LaPd2F11 (I4/mcm) was studied in DFT (r2SCAN), where its hole mass (in the ab plane) equals 3.0 m_e and its hole mass (along c) equals 34 m_e.
Within DFT (r2SCAN), ZnSc6As2 (No. 189) is found to have a nearest neighbours (Sc–Zn) of 2.71 Å and a nearest neighbours (Sc–As) of 2.79 Å.
ScFe2MoN (No. 123) (on the lattice of MoFe2GaN) was studied in DFT (r2SCAN), where its lowest optical phonon at the zone centre (negative if imaginary) equals 166.6 cm⁻¹.
β-FeP4 (No. 15) (at 300 K) was studied in DFT (r2SCAN), where its lattice thermal conductivity (a) equals 58 W/(m K), its lattice thermal conductivity (b) equals 48 W/(m K) and its lattice thermal conductivity (c) equals 43 W/(m K).
Within DFT (r2SCAN), PbBi6O12 (R-3) is found to have a states at Fermi level with spin-orbit coupling of 0.51 per eV per atom.
sodalite-type Ga3Na4Ge3O12Cl (at 600 K) was studied in DFT (r2SCAN), where its frequency below which heat is carried in 100 nm grains (50%) equals 43 cm-1 and its frequency below which heat is carried in 100 nm grains (90%) equals 124 cm-1.
Within r2SCAN+U, Cr2CaO4 (No. 63) is found to have a calculated band gap of 2.77 eV.
Within DFT (r2SCAN), Cu3SbS4 (No. 215) (+2.4% uniaxial strain along [111]) is found to have a density of states within about 0.2 eV of the Fermi level of 0.246 states/eV per atom, an energy relative to the unstrained cell of 3.211 meV/atom and a uniaxial stress, positive in tension of 2.248 GPa.